DFT results

When Na$_{5}$InCl$_{6}$ (C2/m) is calculated with r2SCAN+rVV10, the hole mass (along [101]) is 1.6 m_e, the hole mass (along b) is 20 m_e and the hole mass (along [10−1]) is 42 m_e.

We ran r2SCAN on Ca$_{6}$Al$_{7}$O$_{16}$F (I$\bar{4}$2d) and found that its hole mass (in the ab plane) is 8.2 m_e and its hole mass (along c) is 9.6 m_e.

When Cu$_{2}$Fe$_{3}$V(PO$_{4}$)$_{6}$ (P1) is calculated with r2SCAN+U, the hole mass (at 7° from b) is 5.8 m_e and the hole mass (at 15° from the normal to the bc plane) is 17 m_e.

When diantimony tritelluride (P$\bar{3}$m1) is calculated with r2SCAN+rVV10, the hole mass (in the ab plane) is 0.19 m_e and the hole mass (along c) is 0.27 m_e. As measured, Sb2Te3 (R-3m) has a hole mass of 0.049 m_e (in the basal plane, upper valence band, cyclotron mass, B parallel to c) and a hole mass of 0.59 m_e (single crystal, along c, p-type, one type of hole, reflectivity).

When Ba₃TiMoO₈ (R3m) is calculated with r2SCAN, the hole mass (in the ab plane) is 14 m_e and the hole mass (along c) is 7.1 m_e.

When Sr3Zn2O4Cl2 (I4/mmm) is calculated with r2SCAN, the hole mass (in the ab plane) is 0.49 m_e.

We ran r2SCAN on LaGdCu$_{2}$O$_{2}$Se$_{2}$ (P4mm) and found that its hole mass (in the ab plane) is 0.64 m_e and its hole mass (along c) is 3.1 m_e.

We ran r2SCAN+rVV10 on CsRbAgCl3 (P21/m) and found that its hole mass (along b) is 1.8 m_e.

We ran r2SCAN on CsK$_{2}$OsO$_{4}$ (I$\bar{4}$m2) and found that its hole mass (in the ab plane) is 35 m_e and its hole mass (along c) is 40 m_e.

When RbNa$_{2}$AsS$_{4}$ (I$\bar{4}$2m) is calculated with r2SCAN+rVV10, the hole mass (in the ab plane) is 2.6 m_e and the hole mass (along c) is 2.0 m_e.

When RbPaTiO$_{5}$ (C2/c) is calculated with r2SCAN, the hole mass (at 6° from c) is 1.2 m_e, the hole mass (along b) is 3.1 m_e and the hole mass (at 6° from the normal to the bc plane) is 13 m_e.

When Bi$_{2}$Se$_{2}$S (Immm) is calculated with r2SCAN+rVV10, the hole mass (along b) is 0.083 m_e, the hole mass (along c) is 0.55 m_e and the hole mass (along a) is 0.99 m_e.

When Sc$_{2}$NpPuO$_{8}$ (Cmmm) is calculated with r2SCAN, the hole mass (along a) is 1.8 m_e and the hole mass (along b) is 38 m_e.

When C7H6N4S3 (P21) is calculated with r2SCAN+rVV10, the hole mass (along a) is 2.6 m_e and the hole mass (along b) is 5.9 m_e.

When CuNpBr$_{6}$ (C2) is calculated with r2SCAN+rVV10, the hole mass (along b) is 12 m_e, the hole mass (at 15° from c) is 17 m_e and the hole mass (at 15° from the normal to the bc plane) is 34 m_e.

When SrHfSi₂O₇ (C2) is calculated with r2SCAN, the hole mass (at 8° from [10−1]) is 2.5 m_e, the hole mass (at 15° from [101]) is 4.5 m_e and the hole mass (along b) is 6.5 m_e.